DFT results

Within rigid-ion Morse (force field), ZrGeO4 (zirconium germanate) (space group Pmma, No. 51) is found to have a conventional cell volume of 148.9 Å³ and a number of atoms in the cell of 12.
Ni2MoS5 (space group P3m1, No. 156) was studied in r2SCAN+rVV10, where its unit cell volume equals 1057 Å³, its number of formula units Z equals 8 and its volume per atom equals 16.52 Å³.